DFT results

| formula | functional | remark | Cahill-Pohl minimum thermal conductivity at 300 K [W/(m K)] | Cahill-Pohl minimum thermal conductivity at high temperature [W/(m K)] | longitudinal speed of sound [km/s] | transverse speed of sound [km/s] |
|---|---|---|---|---|---|---|
| amorphous Si61Ca20La19 oxide | r²SCAN+rVV10 | a learned potential made the glass | 0.92 | 1.0 | 5.15 | 2.78 |
| melt-quenched amorphous B0.67Ca0.33O1.335 | r²SCAN+rVV10 | a learned potential made the glass | 1.1 | 1.4 | 6.06 | 3.17 |
| melt-quenched amorphous Zr0.48Al0.31Hf0.21O1.845 | r²SCAN+rVV10 | a learned potential made the glass | 1.1 | 1.3 | 5.89 | 3.09 |
| amorphous Ge26Te39Se35 | r²SCAN+rVV10 | a learned potential made the glass; its conductivities tend to be high | 0.25 | 0.25 | 2.20 | 1.21 |
| melt-quenched amorphous La0.6Ti0.25Zr0.1Si0.05O1.7 | r²SCAN+rVV10 | a learned potential made the glass | 0.82 | 0.91 | 4.93 | 2.42 |
| melt-quenched amorphous Zr0.63Hf0.32La0.05O1.975 | r²SCAN+rVV10 | a learned potential made the glass | 0.97 | 1.1 | 5.37 | 2.68 |
| amorphous Zr62Hf38 oxynitride with 38% N | r²SCAN+rVV10 | a learned potential made the glass | 0.99 | 1.1 | 5.50 | 2.85 |
| melt-quenched amorphous As32Ge31Te37 | r²SCAN+rVV10 | a learned potential made the glass; its conductivities tend to be high | 0.30 | 0.31 | 2.55 | 1.39 |
| melt-quenched amorphous C0.78H0.22 (2.063 g/cc) | r²SCAN+rVV10 | a learned potential made the glass | 1.9 | 3.4 | 11.0 | 6.40 |
| melt-quenched amorphous Al0.6Sr0.4O1.3 | r²SCAN+rVV10 | a learned potential made the glass | 0.98 | 1.1 | 5.70 | 3.09 |
| amorphous Zr75Al13Si12 oxide | r²SCAN+rVV10 | a learned potential made the glass | 1.1 | 1.3 | 6.20 | 3.24 |
| melt-quenched amorphous Ta0.68Si0.13Ti0.13Ga0.06O2.31 | r²SCAN+rVV10 | a learned potential made the glass | 0.78 | 0.84 | 4.16 | 2.32 |